Computed values

Compound  Space group  Theory  Result
tetragonal NaPuWO4(SO4)  I-4, tetragonal  DFT-r2SCAN  unit cell volume 307.9 Å³; number of atoms in the cell 24; volume per atom 12.83 Å³
monoclinic Bi2SSe2  C2/m, monoclinic  DFT-PBEsol  unit cell volume (Z = 4) 581.7 Å³